Simulation summary

[r2SCAN] HfKMnS3 [Cmcm]: mean Bader basin volume (K) = 20.9 Å³, mean Bader basin volume (Mn) = 12.3 Å³, mean Bader basin volume (Hf) = 13.0 Å³, mean Bader basin volume (S) = 28.9 Å³
[r2SCAN] Hf2Sc3Zr [P2_1/m]: wavelength (dip in reflectance) = 700 nm, reflectance (dip in reflectance) = 50 %
[r2SCAN+rVV10] BrIRh2S2 [Cm]: energy above hull = 65 meV/atom, cohesive energy = 3.95 eV/atom, density = 5.83 g/cm³, formation energy with spin-orbit coupling = -0.493 eV/atom
[rVV10] AlIn3Te8 [C2/m], same cell size and shape as AlIn3Se8: calculated band gap = 0.00 eV
[r2SCAN] AuCo2Y3 [P4/mmm]: nearest neighbours (Y–Co) = 2.92 Å, nearest neighbours (Y–Au) = 3.09 Å
[r2SCAN] FeCuAl [P4/nmm]: nearest neighbours (Fe–Fe) = 2.43 Å, nearest neighbours (Cu–Cu) = 2.52 Å, nearest neighbours (Cu–Al) = 2.53 Å
[r2SCAN+rVV10] I4/mcm Ta2Si(101) on P-3m1 Sm2O2Se(01-11): shortest distance across = 2.00 Å, interface dipole = 0.69 eV
[rVV10] AtHfN [Pmmn], sheet, 1 layer thick: electron effective mass = 0.28 m_e
[HSE06 + spin-orbit coupling] Cu2SeSnTe3Zn [Cm], electrons: Seebeck coefficient at 600 K (doping 1e+18 per cm³) = -208 μV/K, Seebeck coefficient at 600 K (doping 1e+19 per cm³) = -214 μV/K, Seebeck coefficient at 600 K (doping 1e+20 per cm³) = -99 μV/K
[r2SCAN+rVV10] tin monosulfide [Amm2]: states at the Fermi level per eV per atom of its element (Sn 5s) = 0.016, states at the Fermi level per eV per atom of its element (Sn 5p) = 0.033, states at the Fermi level per eV per atom of its element (S 3p) = 0.026
[DD-RSH-CAM] Ca5Si2N6 [C2/m], Li on Ca's site, site 4h at 0 0.24 0.5 (remark: further charges may be stable): transition level above valence band (0/-1) = 0.88 eV, transition level below conduction band (0/-1) = 3.48 eV
[r2SCAN+rVV10 with HSE06 band edges] AgCuSnTe4Zn [I-4], Cu_Zn, growth conditions most conducive to defect formation: formation energy with Fermi level at valence band top (charge 0) = 0.23 eV, formation energy with Fermi level at valence band top (charge -1) = 0.29 eV
[optPBE-vdW] PuIr2 [Fd-3m]: density of states within about 0.4 eV of the Fermi level = 2.124 states/eV per atom, spin polarisation near the Fermi level = 73.06 %, largest spin moment on one atom = 4.989 μB
[HSE06 + spin-orbit coupling] Cs3H5Zn [I4/mcm], holes: Seebeck coefficient at 900 K (doping 1e+18 per cm³) = 609 μV/K, Seebeck coefficient at 900 K (doping 1e+19 per cm³) = 412 μV/K, Seebeck coefficient at 900 K (doping 1e+20 per cm³) = 222 μV/K, Seebeck coefficient at 900 K (doping 1e+21 per cm³) = 76 μV/K
[r2SCAN + spin-orbit coupling] ScZrFe2 [P4/mmm]: magnetic anisotropy constant = 0.17 MJ/m³, magnetic hardness parameter = 1.04, bound on the energy product = 40 kJ/m³, spin magnetisation = 0.45 T
[HSE06] N7RaSi4Yb [P6_3mc]: calculated least direct gap = 3.56 eV
[r2SCAN+rVV10] CeCl6CsNa [P-31c]: electrons per atom (filled shells, Cs 5p) = 6.0, band centre from the valence band top (filled shells, Cs 5p) = -5.41 eV, electrons per atom (filled shells, Ce 5d) = 2.0, electrons per atom (filled shells, Ce 4f) = 0.9, band centre from the valence band top (filled shells, Ce 4f) = -0.49 eV, electrons per atom (filled shells, Cl 3p) = 5.5
[r2SCANh] Li2Mg3Si2 [R3m]: calculated least direct gap = 1.36 eV, density = 1.86 g/cm³, energy above competing phases = 10 meV/atom
[r2SCAN] InMnS3Ti [Cmcm]: elastic constant (C44) = 22.8 GPa, elastic constant (C55) = 36.4 GPa, elastic constant (C66) = 22.9 GPa
[r2SCAN+rVV10] SiO2(001) (P4_12_12) with a hexagonal GaN(10-10) overlayer: shortest distance across = 1.75 Å
[r2SCAN] Ni5Ir2GaSi2 [P4/mbm]: field gradient Vzz (Ga) = -8.95 ×10²¹ V/m², field gradient's asymmetry (Ga) = 0.00, quadrupole coupling size (Ga) = 37.0 MHz, highest NQR line (Ga) = 18.5 MHz, field gradient Vzz (Si) = 1.26 ×10²¹ V/m²
[r2SCAN] CdRh2Si [P4/mmm]: density = 9.98 g/cm³, energy above competing phases = -31 meV/atom, cohesive energy = 4.80 eV/atom, states at Fermi level = 0.31 per eV per atom
[r2SCAN] Ge2Ni3Y2 [C2/m]: interband ε2 (0.5 eV) = 68, interband ε2 (0.75 eV) = 40, interband ε2 (1 eV) = 25, interband ε2 (1.25 eV) = 23, interband ε2 (1.5 eV) = 21, interband ε2 (2 eV) = 17
[r2SCAN] B2Mg2Rh5Ta [P4/mbm]: interband ε2 (3 eV) = 17, interband ε2 (5 eV) = 11